Calculated properties

Q: What does DFT-r2SCAN give for VS (space group Cmcm)?
A: The ⟨q<sub>Bader</sub>⟩(V) is 1.30 e and the ⟨q<sub>Bader</sub>⟩(S) is -1.30 e.

Task: estimate the DFT-HSE06 result for Ba2PCl (space group R-3m).
Answer: calculated minimum direct band gap 1.90 eV and calculated energy gap including spin-orbit interaction 1.88 eV

Q: What does DFT-r2SCAN give for a self-trapped electron in AgPbAsS3 (space group P21/c) (remark: the carrier may be free)?
A: The self-trapping energy E<sub>ST</sub> is 0.21 eV.

Q: What does DFT-r2SCAN give for Ta3V2B6 (space group Cmmm)?
A: The imaginary part of the interband dielectric function at 3 eV is 15 and the imaginary part of the interband dielectric function at 5 eV is 11.

Task: estimate the r²SCAN+rVV10 result for KPbRhCl<sub>6</sub> (space group P-31c, no. 163).
Answer: principal EFG component V<sub>zz</sub> at the K site 0.09 ×10²¹ V/m², η of the EFG at K 0.00, absolute value of the nuclear quadrupole coupling constant of potassium 0.131 MHz, position of the highest-frequency peak in the potassium NQR spectrum 0.065 MHz, principal EFG component V<sub>zz</sub> at the Pb site 15.1 ×10²¹ V/m² and η of the EFG at Pb 0.00

Q: What does DFT-r2SCAN give for W<sub>2</sub>MoAl (space group P4<sub>2</sub>/mmc, no. 131)?
A: The E<sub>form</sub> is -0.14 eV per atom.

Task: estimate the DFT-r2SCAN result for WPt (space group Pmma, no. 51) (in the unit cell of VPt).
Answer: calculated energy gap 0.00 eV

Task: estimate the DFT-HSE06 result for PdO2F (space group C2221) (on the lattice of NiO2F).
Answer: DOS near E<sub>F</sub> (about ±0.2 eV) 0.258 states/eV per atom